We ran r2SCAN on Pu3NiCs2O12 (space group R-3m, no. 166) and found that its energy above hull is 42 meV/atom, its cohesive energy is 5.09 eV/atom, its density is 6.83 g/cm³ and its formation energy with spin-orbit coupling is -2.411 eV/atom. We ran r²SCAN+U+rVV10 on Li2CaMnCl8 (space group P-1) and found that its energy above hull is 65 meV/atom and its density is 2.38 g/cm³. When CuGd2CsSeS3 (space group Cmcm, no. 63) is calculated with r²SCAN+rVV10, the energy above hull is 0.0 meV/atom, the cohesive energy is 5.06 eV/atom and the density is 5.66 g/cm³. When ordered K0.5Li0.5CoCl3 (space group C2/c, no. 15) is calculated with r²SCAN+U+rVV10, the energy above hull is 65 meV/atom and the density is 2.59 g/cm³. We ran r2SCAN on RhZnF5 (space group C2/c, no. 15) and found that its energy above hull is 71 meV/atom, its cohesive energy is 3.69 eV/atom and its density is 4.97 g/cm³. When CuYTe2 (space group Pnma, no. 62) is calculated with r²SCAN+rVV10, the energy above hull is 38 meV/atom, the cohesive energy is 4.41 eV/atom, the density is 6.07 g/cm³ and the formation energy with spin-orbit coupling is -1.030 eV/atom. We ran r²SCAN+rVV10 on PdMgKCl6 (space group C2, no. 5) and found that its energy above hull is 60 meV/atom, its cohesive energy is 3.21 eV/atom and its density is 2.68 g/cm³. When Na2As2Se5 (space group C2/m, no. 12) is calculated with r²SCAN+rVV10, the energy above hull is 106 meV/atom, the cohesive energy is 2.90 eV/atom and the density is 4.17 g/cm³. We ran r2SCAN on LiGaSe2 (space group Pna21) and found that its energy above hull is 0.0 meV/atom, its cohesive energy is 3.42 eV/atom and its density is 4.15 g/cm³. In experiments on it, the density is 4.24 g/cm³ (single crystal, calculated from X-ray cell). When C14H12CdN4OS2 (space group C2/c, no. 15) is calculated with r²SCAN+rVV10, the energy above hull is 228 meV/atom, the cohesive energy is 4.94 eV/atom and the density is 1.91 g/cm³. When K2CoF4 (potassium tetrafluorocobaltate(II)) (space group C2/m, no. 12) is calculated with r²SCAN+U, the energy above hull is 0.0 meV/atom and the density is 3.29 g/cm³. Experiment gives K2CoF4 (I4/mmm) a density of 3.22 g/cm³. We ran r²SCAN+U on Ni6PdO8 (space group Fm-3m) and found that its energy above hull is 1 meV/atom and its density is 6.60 g/cm³. We ran r2SCAN on HfAs2O7 (hafnium pyroarsenate) (space group P2_1/c, no. 14) and found that its energy above hull is 0.0 meV/atom, its cohesive energy is 5.28 eV/atom, its density is 4.68 g/cm³ and its formation energy with spin-orbit coupling is -2.075 eV/atom. We ran r2SCAN on PuPa3Cs2O12 (space group R-3m, no. 166) and found that its energy above hull is 27 meV/atom, its cohesive energy is 6.41 eV/atom, its density is 6.43 g/cm³ and its formation energy with spin-orbit coupling is -3.247 eV/atom. We ran r²SCAN+U+rVV10 on TiInNaCl6 (space group P312, no. 149) and found that its energy above hull is 101 meV/atom and its density is 2.71 g/cm³. We ran r²SCAN+rVV10 on UCr2Ba4S9 (space group P321, no. 150) and found that its energy above hull is 0.0 meV/atom, its cohesive energy is 5.11 eV/atom, its density is 4.97 g/cm³ and its formation energy with spin-orbit coupling is -1.983 eV/atom. When AlMgCe3S7 (space group P6_3, no. 173) is calculated with r2SCAN, the energy above hull is 0.0 meV/atom, the cohesive energy is 5.24 eV/atom and the density is 4.25 g/cm³. When ordered W0.5Mo0.5SeS (space group P-3m1, no. 164) is calculated with r²SCAN+rVV10, the energy above hull is 13 meV/atom, the cohesive energy is 5.15 eV/atom, the density is 7.19 g/cm³ and the formation energy with spin-orbit coupling is -0.808 eV/atom. We ran r²SCAN+rVV10 on C14H11O4Rb (space group C2/c, no. 15) and found that its energy above hull is 145 meV/atom, its cohesive energy is 5.25 eV/atom and its density is 1.79 g/cm³. When Rb2NaLuI6 (space group Fm-3m) is calculated with r²SCAN+rVV10, the energy above hull is 41 meV/atom, the cohesive energy is 3.18 eV/atom, the density is 4.38 g/cm³ and the formation energy with spin-orbit coupling is -1.556 eV/atom. When C28H24Co2N6O12 (space group P-1, no. 2) is calculated with r²SCAN+rVV10, the energy above hull is 178 meV/atom, the cohesive energy is 5.18 eV/atom and the density is 1.86 g/cm³. When ScAlO3 (scandium aluminate) (space group P2_1/m, no. 11) is calculated with r2SCAN, the energy above hull is 31 meV/atom, the cohesive energy is 6.78 eV/atom and the density is 3.36 g/cm³. Experiment gives ScAlO3 (perovskite, Pnma) a density of 4.28 g/cm³. When VTaCa2O6 (space group P-1, no. 2) is calculated with r²SCAN+U, the energy above hull is 17 meV/atom, the density is 5.77 g/cm³ and the formation energy with spin-orbit coupling is -3.223 eV/atom. We ran r²SCAN+rVV10 on AgLaTeSe (space group P2_1/c, no. 14) and found that its energy above hull is 0.0 meV/atom, its cohesive energy is 4.57 eV/atom, its density is 7.09 g/cm³ and its formation energy with spin-orbit coupling is -1.414 eV/atom.